Computed values

At the r2SCAN level, Tl₂AgScF₆ (Fm3̄m) shows a unit-cell volume of 682.4 Å³ and a number of atoms in the cell of 40.
According to r2SCAN, YPdIn₂ (Cmcm) has a unit-cell volume of 352.2 Å³, a number of formula units Z of 4 and a volume per atom of 22.01 Å³.
According to optB86b-vdW, TiWCP (P6̄m2) has a unit-cell volume (Z = 2) of 99.57 Å³.
According to r2SCAN, Ti₂PdSb₃ (P4̄m2) has a unit-cell volume of 121.9 Å³ and a number of formula units Z of 1.